Computed values

We ran r²SCAN on Hf2TiSi3 (P-3m1) and found that its lowest zone-center optical phonon frequency (negative if imaginary) is 105.0 cm^-1.
We ran GGA-PBEsol on Zr3Hg (No. 223) (wavelength: 633, thickness: 10) and found that its minimum plasma energy over polarizations is 3.70 eV, its median-to-maximum ratio of the plasma frequencies along the three principal axes is 1, its power reflection coefficient at 633 nm is 70 %, its LSPR quality factor −ε′/ε″ (λ = 633 nm) is 0.68, its color coordinate L* is 84 and its CIELAB red–green component is 4.
When CaGaSiH (No. 156) is calculated with MACE-MPA-0 (machine-learned potential), the lowest zone-center optical phonon frequency (negative if imaginary) is 144.9 cm^-1.
We ran LDA on HfPtS4 (No. 10) and found that its hole effective mass (harmonic mean over directions) is 0.551 m0.
We ran r²SCAN on LiTi4Si4 (No. 6) and found that its E_form is -0.51 eV atom⁻¹.
When TiSiC2 (No. 115) (-3% biaxial strain in the (110) plane) is calculated with GW (G0W0 from PBE), the computed energy band gap is 0.72 eV.
When L12 Pd3Au (No. 221) is calculated with r²SCAN, the density ρ is 13.76 g/cm³, the decomposition energy ΔE_d (compound minus competing phases) is 0 meV atom⁻¹, the cohesive energy (E_coh) is 3.99 eV atom⁻¹ and the density of states at the Fermi energy is 1.03 per eV per atom.
We ran r2SCAN+rVV10 on ThOs2Si2 (No. 139) and found that its average volume per atom is 17.3 Å³ per atom.